Simulation summary

With r²SCAN + SOC, we obtain for Ga5CoV [#123] an orbital moment per V atom (M ∥ a) of -0.024 μB.
Calculations on WCaON2 [#1] with HSE06 + SOC yield an intrinsic S at 900 K of -153 μV K⁻¹.